At the r²SCAN with hybrid band edges level, the interface between a-Pr0.6Ge0.4O1.7 and GaN (remark: a learned potential made the glass; 4f levels left out) shows a hole barrier height of 0.698 eV. At the r²SCAN with HSE06 band edges level, Sr3Hf on a-SiO2 (remark: a learned potential made the glass; doubtful) shows a p-type SBH of 6.28 eV. At the r²SCAN with HSE06 band edges level, largely disordered TlV on a-ZrO2, interfacial oxygen 7 nm⁻² (remark: a learned potential made the glass; doubtful) shows a p-type SBH of 3.512 eV. At the r²SCAN with HSE06 band edges level, Ru3Pb on a-HfO2 (remark: a learned potential made the glass; doubtful) shows a p-type SBH of 3.476 eV. According to r²SCAN with HSE06 band edges, crystalline HfZrN2 on a-Al2O3, interfacial oxygen 7 nm⁻² (remark: a learned potential made the glass; doubtful) has a p-type SBH of 3.646 eV. At the r²SCAN with HSE06 band edges level, crystalline TiN on a-ZrO2, interfacial oxygen 4.5 nm⁻² (remark: a learned potential made the glass; doubtful) shows a p-type SBH of 3.154 eV. At the r²SCAN with HSE06 band edges level, crystalline Ti on a-HfO2, interfacial oxygen 7 nm⁻² (remark: a learned potential made the glass; doubtful) shows a p-type SBH of 4.232 eV. At the r²SCAN with HSE06 band edges level, largely disordered CdTi on a-HfO2, interfacial oxygen 7 nm⁻² (remark: a learned potential made the glass; doubtful) shows a p-type SBH of 4.096 eV. At the r²SCAN with HSE06 band edges level, TlW on a-ZrO2 (remark: a learned potential made the glass; doubtful) shows a p-type SBH of 3.83 eV. According to r²SCAN with HSE06 band edges, W3Ni on a-SiO2 (remark: a learned potential made the glass; doubtful) has a p-type SBH of 4.994 eV. According to r²SCAN with HSE06 band edges, crystalline V3YN4 on a-ZrO2 (remark: a learned potential made the glass; doubtful) has a p-type SBH of 4.203 eV. At the r²SCAN with hybrid band edges level, amorphous Ga0.8Y0.2O1.5 on 4H-SiC (remark: a learned potential made the glass) shows a hole barrier height of 2.385 eV. According to r²SCAN with HSE06 band edges, crystalline W3AlN4 on a-Al2O3, interfacial oxygen 7 nm⁻² (remark: a learned potential made the glass; doubtful) has a p-type SBH of 2.927 eV. According to r²SCAN with hybrid band edges, the interface between a-Al0.5Si0.5N1.17 and 4H-SiC (remark: a learned potential made the glass) has a hole barrier height of -0.016 eV. At the r²SCAN with HSE06 band edges level, Sr3Ca on a-Al2O3 (remark: a learned potential made the glass; doubtful) shows a p-type SBH of 5.172 eV. At the r²SCAN with HSE06 band edges level, crystalline AlCr on a-Al2O3, interfacial oxygen 7 nm⁻² (remark: a learned potential made the glass; doubtful) shows a p-type SBH of 4.756 eV.